KIrO₂ in R-3m | DFT-r2SCAN | calculated band gap 2.12 eV
Ti₃Ta₂NbMn₃Ru₃ in Cmm2 | SOGGA | volume 14.0 Å³/atom
a-Si-Mg-Sr-O (cation ratio Si:Mg:Sr = 83:10:7) | r2SCAN+rVV10 (remark: a learned potential made the glass) | density 2.485 g/cm³ | Young's modulus 64.125 GPa | mean coordination of the cations 4.243 | mean bond length 1.779 Å | formation energy -2.985 eV/atom
Cr₆MnFe in P4/mmm | DFT-r2SCAN | formation energy 0.12 eV/atom
trigonal SnSe₂(0001) on top of β-ZrMo₂O₈(20-1) | r2SCAN+rVV10 with HSE06 band edges | valence offset (film less substrate) 2.69 eV | conduction offset (film less substrate) -0.373 eV
Ba₃Ru₂O₈ in C2/m | DFT-r2SCAN | calculated least direct gap 0.17 eV
MgSc2Zr in P4/mmm | DFT-HSE06 | density of states within about 0.2 eV of the Fermi level 0.720 states/eV per atom | mean Fermi velocity 3.014 10⁵ m/s
IrCuB in Fdd2 | DFT-r2SCAN | bulk modulus 202 GPa
Mg₄Rh₂PtAu in R-3m | DFT-r2SCAN | shear modulus 66.5 GPa | Young's modulus 169 GPa | Poisson ratio 0.27 | density 9.42 g/cm³ | hydrostatic bulk modulus 125 GPa | universal anisotropy index 0.37
Sr₄N₂IF in R-3m | DFT-r2SCAN | electron mass (in the ab plane) 0.40 m_e | electron mass (along c) 0.34 m_e
ordered AgIn₀.₅Ga₀.₅ in R3m | DFT-r2SCAN | mean Bader charge (Ag) -0.17 e | mean Bader charge (In) 0.16 e | mean Bader charge (Ga) 0.19 e
MgMn₈Si₁₀O₃₀ in P1 | r2SCAN+U | electron density of states mass 7.4 m_e | effective density of conduction states at 300 K 5.1e+20 per cm³ | distance to the next conduction band of its spin 2.34 eV | distance to the conduction bottom of the other spin 0.03 eV | hole mass 11 m_e | hole density of states mass 4.4 m_e
SrMg₃TiN₄ in I4₁/a, Mg_{Sr} center, growth conditions most conducive to defect formation | r2SCAN with HSE06 band edges | formation energy with Fermi level at valence band top (charge +1) 1.43 eV | formation energy with Fermi level at valence band top (charge 0) 1.71 eV | formation energy with Fermi level at valence band top (charge -1) 5.02 eV | formation energy with Fermi level at valence band top (charge -2) 8.62 eV
MgNb₂Rh₃Sb₃ in Cc | r2SCAN shifted to the HSE06 gap | refractive index at long wavelengths 4.02 | electronic permittivity 16.2 | refractive index at 589 nm 5.46 | birefringence at long wavelengths 0.012 | birefringence at 589 nm 0.235 | onset of direct absorption at 1 per μm 1.74 eV
Y₃NiLiCuAl₃ in P-62c, biaxially strained by +1.6% in the (0001) plane | DFT-r2SCAN | strain normal to the (0001) plane -1.703 %
MgCd₃Zn₂Se₆ in Cm, As_{Se} center (site 4 of 6), 1/18 substitution | TM (remark: doubtful: it includes the strain energy of another functional's geometry) | substitution energy 2.27 eV
NiRh₅Ga₄ in P4/mmm | DFT-r2SCAN | formation energy -0.59 eV/atom
amorphous Si79Al21 oxynitride with 32% N | r2SCAN+rVV10 (remark: a learned potential made the glass) | Cahill-Pohl minimum thermal conductivity at 300 K 1.3 W/(m K) | Cahill-Pohl minimum thermal conductivity at high temperature 1.7 W/(m K) | longitudinal speed of sound 7.66 km/s | transverse speed of sound 4.36 km/s
R-3m Bi3Se4(0001) on Fd-3m La2Hf2O7(110) | r2SCAN+rVV10 (remark: this method failed a lab check: work of separation) | work of separation 0.28 J/m²
Zr₄FeCo in I422 | DFT-r2SCAN | bulk modulus 110 GPa
C₁₄H₁₃N₃O₂S in P-1 | r2SCAN+rVV10 | calculated least direct gap 2.64 eV
CaAu3Ga4 in P4/mmm | DFT-r2SCAN | unscreened plasma energy of free electrons 6.50 eV | least unscreened plasma energy over polarisations 5.21 eV | lowest plasmon 12.38 eV | plasmonic quality −ε1/ε2 at 633 nm 0.74 | sunlight absorbed by an opaque piece 27 % | daylight through a 10 nm film 26 %
Fd-3m MgCu2(110) on F-43m SiGe(110) | r2SCAN+rVV10 | shortest distance across 2.31 Å | interface dipole -0.76 eV
Zr₄MnBi₂ in I4/mcm, V_{Bi}× center, under bismuth-rich conditions | DFT-r2SCAN | unrelaxed formation energy 3.47 eV | change of net moment 0.0 μB
orthorhombic ZnSiN₂, N_{Si} center | r2SCAN with HSE06 band edges | transition level above valence band (+1/0) 2.16 eV | transition level below conduction band (+1/0) 2.69 eV | transition level above valence band (0/-1) 3.24 eV | transition level below conduction band (0/-1) 1.61 eV | transition level above valence band (-1/-2) 3.90 eV | transition level below conduction band (-1/-2) 0.95 eV
CaY₂O₄ in Fd-3m | DFT-r2SCAN (remark: without LO-TO splitting) | highest zone-center phonon 560 cm-1
AgCu₂GeS₄ in I-42m | DFT-r2SCAN | volume 19.3 Å³/atom
LaPO₄ in Cmcm | DFT-r2SCAN | electron density of states mass 26 m_e | effective density of conduction states at 300 K 3.3e+21 per cm³ | distance to the next conduction band 0.00 eV | hole mass 3.4 m_e | hole density of states mass 5.2 m_e | effective density of valence states at 300 K 2.9e+20 per cm³
ordered AlAs₀.₂Sb₀.₈ in I-4, at 1 GPa | DFT-r2SCAN | lowest optical phonon at the zone centre (negative if imaginary) 87.04 cm⁻¹ | mean lattice thermal conductivity at 300 K 40.07 W/(m K) | lattice thermal conductivity across the c axis at 300 K 40.07 W/(m K) | lattice thermal conductivity along the c axis at 300 K 40.06 W/(m K) | mean lattice thermal conductivity at 300 K with a single isotope of each element 40.94 W/(m K)
Y₄RuCu₂Zn in R-3m | DFT-r2SCAN | unscreened plasma energy of free electrons 4.34 eV | least unscreened plasma energy over polarisations 4.28 eV | lowest plasmon 12.52 eV | plasmonic quality −ε1/ε2 at 633 nm 0.09 | sunlight absorbed by an opaque piece 43 % | daylight through a 10 nm film 35 %
γ-Si₃N₄ in Fd-3m, Si_{N} center | r2SCAN with HSE06 band edges | unpaired electrons (charge +3) 0.00 | unpaired electrons (charge +2) 1 | unpaired electrons (charge +1) 0.00 | unpaired electrons (charge 0) 1 | unpaired electrons (charge -1) 0.00
Li₂Sn(OH)₆·2H₂O in P2₁/c | r2SCAN+rVV10 | elastic constant (C46) 2.5 GPa